crystal & space group & case & method & remark & result \\
\hline
triclinic C$_{15}$H$_{15}$NO$_{8}$ & P$\bar{1}$, #2 & - & r2SCAN+rVV10 & - & formation energy -0.33 eV atom⁻¹ \\
tetragonal MnTiMoO$_{6}$ & P4$_{2}$nm, #102 & - & HSE06 & - & maximum absolute local magnetic moment on Mn (atomic-sphere integration) 3.45 μB; maximum absolute local magnetic moment on Mo (atomic-sphere integration) 0.51 μB \\
orthorhombic LaPtAl$_{3}$ & Pnma, #62 & - & r²SCAN & - & electric field gradient V$_{zz}$ at La 9.16 ×10²¹ V/m²; La quadrupolar asymmetry parameter η$_{Q}$ 0.75; La quadrupolar coupling magnitude 45.6 MHz; maximum lanthanum nuclear quadrupole resonance (NQR) frequency 9.18 MHz \\
tetragonal HfTaCd & P4/nmm, #129 & at the lattice parameters of HfTaAg & GGA-PBEsol & - & electrical resistivity at 300 K 32.2 micro-ohm cm \\
tetragonal PdTeI & P4$_{2}$/mmc, #131 & - & r2SCAN+rVV10 & - & ε″ (interband, 3 eV) 8.4; ε″ (interband, 5 eV) 2.4 \\
orthorhombic YBO$_{2}$Se & Cmc2$_{1}$, #36 & conduction-band electrons & HSE06 + SOC & - & Seebeck coefficient (1e+18 cm⁻³ doping, 300 K) -591 μV K⁻¹; Seebeck coefficient (1e+19 cm⁻³ doping, 300 K) -394 μV K⁻¹; Seebeck coefficient (1e+20 cm⁻³ doping, 300 K) -203 μV K⁻¹; Seebeck coefficient (1e+21 cm⁻³ doping, 300 K) -63 μV K⁻¹ \\
monoclinic TiSnS$_{3}$Se & Pm, #6 & P = 8 GPa & rVV10 & - & lowest zone-center optical phonon frequency (negative if imaginary) 63.71 cm^-1 \\
monoclinic Mg$_{8}$Ni$_{2}$Ir & C2/m, #12 & - & r²SCAN & - & width of the energy range where the principal components of Re ε differ in sign 0.00 eV; average imaginary part of the interband relative permittivity (800–2500 nm) 41 \\
tetragonal CaBeSi$_{2}$N$_{4}$ & I$\bar{4}$, #82 & - & GGA-PBEsol & - & second-order elastic constant C$_{13}$ 141.4 GPa; second-order elastic constant C$_{33}$ 145.6 GPa; second-order elastic constant C$_{44}$ 93.93 GPa; isotropic Poisson ratio (VRH) 0.318; longitudinal sound speed in the polycrystalline material 8.694 km s⁻¹; transverse sound velocity v$_{t}$ of the polycrystalline aggregate 4.491 km s⁻¹ \\
3R-copper(I) chromite & - & - & BEEF-vdW & in its own antiferromagnetic order & net magnetic moment μ 0.00 μ_B/atom \\
MgAc2O4 & I4/mmm & - & GGA-PBEsol & - & harmonic average of the effective mass of holes over crystal directions 1.431 m0; polycrystalline shear modulus in the Voigt-Reuss-Hill approximation 79.38 GPa; modulus of elasticity (Hill average) 200.6 GPa; second-order elastic constant C$_{11}$ 256.3 GPa; second-order elastic constant C$_{12}$ 62.97 GPa \\
hexagonal Hf$_{2}$Mn$_{3}$Al & P6$_{3}$/mmc, #194 & - & r²SCAN & - & largest sphere-integrated spin magnetic moment 3.18 μB; energy of the lowest competing magnetic order relative to the lowest altermagnetic order -48 meV per magnetic atom \\
monoclinic Ti$_{6}$NS$_{2}$ & C2/m, #12 & - & r²SCAN & - & second-order elastic constant C$_{44}$ 117 GPa; second-order elastic constant C$_{55}$ 107 GPa; second-order elastic constant C$_{66}$ 117 GPa; second-order elastic constant C$_{15}$ 0.7 GPa; second-order elastic constant C$_{25}$ 9.8 GPa; second-order elastic constant C$_{35}$ -15.4 GPa \\
tetragonal MgCdS$_{2}$ & I$\bar{4}$2d, #122 & - & r²SCAN & - & phonon contribution to the Helmholtz free energy (T = 50 K) 39 meV/atom; phonon contribution to the Helmholtz free energy (T = 100 K) 35 meV/atom; phonon contribution to the Helmholtz free energy (T = 200 K) 18 meV/atom; phonon contribution to the Helmholtz free energy (T = 298 K) -9 meV/atom; phonon contribution to the Helmholtz free energy (T = 600 K) -133 meV/atom; phonon contribution to the Helmholtz free energy (T = 1000 K) -357 meV/atom \\
Pm-3m RuAl(110) on P21/c Ba2TiO4(10-1) & - & - & r2SCAN+rVV10 & this method failed a lab check: work of separation & work per unit area to separate the interface into two free surfaces 1.43 J/m^2 \\
tetragonal HfZr$_{3}$Pt$_{2}$ & P4mm, #99 & - & r²SCAN & - & G-modulus 60.7 GPa; Young's modulus 160 GPa; Poisson coefficient 0.32; ρ 11.8 g/cm^3; bulk modulus (K) 147 GPa; universal anisotropy index (5G_V/G$_{R}$ + K$_{V}$/K$_{R}$ − 6) 0.42 \\